* monoclinic C3H3O3N3 (space group C2/c): r²SCAN+rVV10 energy above hull 0.0 meV/atom, cohesive energy 5.13 eV/atom, density 1.88 g/cm³
* La2Sc (space group C2/m): r2SCAN energy above hull 51 meV/atom, cohesive energy 3.91 eV/atom, density 5.28 g/cm³
* LaMg2VN4 (space group Pmn21): r2SCAN energy above hull 0.0 meV/atom, cohesive energy 5.18 eV/atom, density 4.36 g/cm³
* Ra3Hf2O7 (space group I4/mmm): r2SCAN energy above hull 0.0 meV/atom, cohesive energy 6.50 eV/atom, density 9.58 g/cm³, formation energy with spin-orbit coupling -3.414 eV/atom
* Ag15P4S16Cl3 (space group I-43d): r2SCAN energy above hull 3 meV/atom, cohesive energy 3.16 eV/atom, density 4.73 g/cm³
* tetragonal Sr11(CN2)2N6 (space group P42/mnm): r2SCAN energy above hull 0.0 meV/atom, cohesive energy 4.41 eV/atom, density 4.10 g/cm³
* Li8NpO6 (space group R-3): r2SCAN energy above hull 10 meV/atom, cohesive energy 4.58 eV/atom, density 4.46 g/cm³, formation energy with spin-orbit coupling -2.314 eV/atom
* tetragonal AcPaMo2O8 (space group I-4): r²SCAN+U energy above hull 167 meV/atom, density 8.02 g/cm³, formation energy with spin-orbit coupling -2.886 eV/atom
* monoclinic Tl2AcNpSe4 (space group P2/m): r²SCAN+rVV10 energy above hull 25 meV/atom, cohesive energy 4.53 eV/atom, density 7.71 g/cm³, formation energy with spin-orbit coupling -1.429 eV/atom
* Sr2SnS3F2 (space group Pnma): r2SCAN energy above hull 0.0 meV/atom, cohesive energy 4.61 eV/atom, density 4.22 g/cm³, formation energy with spin-orbit coupling -2.429 eV/atom
* tetragonal Al2TeS2 (space group I41md): r²SCAN+rVV10 energy above hull 0.0 meV/atom, cohesive energy 4.25 eV/atom, density 3.24 g/cm³, formation energy with spin-orbit coupling -1.020 eV/atom
* triclinic Cs2RbTiF6 (space group P-1): r²SCAN+U energy above hull 0.0 meV/atom, density 4.24 g/cm³